DFT results

Crystal, Symmetry, Case, Theory, Result
Lu(SeO3)F, P21/m, -, the Bethe-Salpeter equation (on r2SCAN's bands), binding energy of the lowest singlet exciton by the Bethe-Salpeter equation 1.418 eV; height of the first bright exciton above the lowest singlet 0.000 meV; separation of the lowest singlet from the first that isn't dark 0.000 meV; total oscillator strength of the first bright exciton 0.70 per nm³; best-polarised oscillator strength of the first bright exciton 2.1 per nm³; height of the lowest singlet exciton above the lowest triplet 935.0 meV
RbNa3TiS4, P-43m, -, the Bethe-Salpeter equation (on r2SCAN's bands), binding energy of the lowest singlet exciton by the Bethe-Salpeter equation 2.237 eV; height of the first bright exciton above the lowest singlet 206 meV; total oscillator strength of the first bright exciton 0.47 per nm³; best-polarised oscillator strength of the first bright exciton 0.5 per nm³; height of the lowest singlet exciton above the lowest triplet 221.7 meV
K2TiOS2, C2/c, -, the Bethe-Salpeter equation (on r2SCAN's bands), binding energy of the lowest singlet exciton by the Bethe-Salpeter equation 0.830 eV; height of the first bright exciton above the lowest singlet 0.000 meV; separation of the lowest singlet from the first that isn't dark 0.000 meV; total oscillator strength of the first bright exciton 1.14 per nm³; best-polarised oscillator strength of the first bright exciton 3.4 per nm³; height of the lowest singlet exciton above the lowest triplet 107.3 meV
CsTa(PO4)2, P21/m, gap: G0W0, the Bethe-Salpeter equation (on r2SCAN's bands), binding energy of the lowest singlet exciton by the Bethe-Salpeter equation 1.315 eV; height of the first bright exciton above the lowest singlet 42 meV; separation of the lowest singlet from the first that isn't dark 42 meV; total oscillator strength of the first bright exciton 0.23 per nm³; best-polarised oscillator strength of the first bright exciton 0.7 per nm³; height of the lowest singlet exciton above the lowest triplet 272.9 meV
Cu2MgZrO4, P2/m, -, the Bethe-Salpeter equation (on r2SCAN's bands), binding energy of the lowest singlet exciton by the Bethe-Salpeter equation 0.268 eV; height of the first bright exciton above the lowest singlet 0.000 meV
BrCl, Aem2, -, the Bethe-Salpeter equation (on r2SCAN's bands), binding energy of the lowest singlet exciton by the Bethe-Salpeter equation 1.392 eV; height of the first bright exciton above the lowest singlet 338 meV; height of the lowest singlet exciton above the lowest triplet 701.6 meV
SnO, Cmcm, gap: G0W0, the Bethe-Salpeter equation (on r2SCAN's bands), binding energy of the lowest singlet exciton by the Bethe-Salpeter equation 0.400 eV; height of the lowest singlet exciton above the lowest triplet 157.1 meV
Li4ZnO3, I-4m2, -, the Bethe-Salpeter equation (on r2SCAN's bands), binding energy of the lowest singlet exciton by the Bethe-Salpeter equation 0.830 eV; height of the first bright exciton above the lowest singlet 0.000 meV; total oscillator strength of the first bright exciton 3.39 per nm³; height of the lowest singlet exciton above the lowest triplet 190.5 meV
CaHF, Pnma, -, the Bethe-Salpeter equation (on r2SCAN's bands), binding energy of the lowest singlet exciton by the Bethe-Salpeter equation 1.265 eV; height of the first bright exciton above the lowest singlet 25 meV; separation of the lowest singlet from the first that isn't dark 25 meV; total oscillator strength of the first bright exciton 4.23 per nm³; height of the lowest singlet exciton above the lowest triplet 483.4 meV
RbVCl6, F-43m, -, the Bethe-Salpeter equation (on r2SCAN's bands), binding energy of the lowest singlet exciton by the Bethe-Salpeter equation 1.409 eV; height of the first bright exciton above the lowest singlet 627 meV; total oscillator strength of the first bright exciton 0.51 per nm³; height of the lowest singlet exciton above the lowest triplet 261.1 meV
RaBa2Cl6, Immm, gap: HSE06, the Bethe-Salpeter equation (on r2SCAN's bands), binding energy of the lowest singlet exciton by the Bethe-Salpeter equation 1.073 eV; height of the first bright exciton above the lowest singlet 208 meV; height of the lowest singlet exciton above the lowest triplet 146.3 meV
K2MgH4, I4/mmm, -, the Bethe-Salpeter equation (on r2SCAN's bands), binding energy of the lowest singlet exciton by the Bethe-Salpeter equation 0.852 eV; height of the first bright exciton above the lowest singlet 111 meV; separation of the lowest singlet from the first that isn't dark 111 meV; total oscillator strength of the first bright exciton 5.77 per nm³; best-polarised oscillator strength of the first bright exciton 17.3 per nm³; height of the lowest singlet exciton above the lowest triplet 376.7 meV